Simulation summary

r2SCAN+rVV10 predicts that PbLu2Te4 in P2/m has a Pb 6s orbital occupancy per atom of 1.9, a centre of gravity of the occupied Pb 6s states with respect to the top of the valence band of -7.72 eV, a Pb 6p orbital occupancy per atom of 1.7, a Lu 5d orbital occupancy per atom of 1.9, a Lu 4f orbital occupancy per atom of 14 and a centre of gravity of the occupied Lu 4f states with respect to the top of the valence band of -5.09 eV. DFT-r2SCAN predicts that LaMgAg in P-62m has a perceptual lightness L* of 82, a CIELAB yellow-blue coordinate b* of 5 and a CIE 1976 a,b chroma of 5. r2SCAN+rVV10 gives Cs2Hg3I8 in Cm an electron density-of-states effective mass of 0.39 m₀, an effective density of states in the conduction band at room temperature of 6.2e+18 cm^-3, a spacing of the two lowest CBs of 0.65 eV, a hole effective mass m_h* of 1.2 m₀, a hole DOS effective mass of 1.4 m₀ and a 300 K effective density of valence-band states N_V of 4.1e+19 cm^-3. PET-OMAD-S (machine-learned potential) predicts that ScPd₂Zn₂ in P-3m1 has a lowest ω_opt(Γ) (< 0 if imaginary) of 95.39 cm⁻¹. DFT-r2SCAN predicts that Hf₄Bi₂SbAs in P-3m1 has a Hf 5d orbital occupancy per atom of 3.1, a DOS-weighted average of E − E_F over occupied Hf 5d states of -2.81 eV, a Bi 6s orbital occupancy per atom of 1.6, a DOS-weighted average of E − E_F over occupied Bi 6s states of -11.58 eV, a Bi 6p orbital occupancy per atom of 3.6 and a DOS-weighted average of E − E_F over occupied Bi 6p states of -3.20 eV. r2SCAN+rVV10 gives BeCdSn₂P₄ in I-4 a K_0 of 74 GPa. DFT-PBEsol gives Pd₄Ni in I4/mmm a spin polarization near the Fermi level of -41.21 %, a Hill-averaged shear modulus G_H of 70.15 GPa, a Young's modulus (Voigt–Reuss–Hill average) of 188.9 GPa, an elastic stiffness coefficient c11 of 309.4 GPa, an elastic stiffness coefficient c12 of 127.2 GPa and an elastic stiffness coefficient c13 of 180.1 GPa. DFT-r2SCAN gives MgCoAl₄ in Pmma a 400–700 nm absorption cross section per volume of a sphere in water in the small-particle limit of 8.5 μm²/μm³ and a 700–1350 nm absorption cross section per volume of a sphere in water in the small-particle limit of 3.8 μm²/μm³.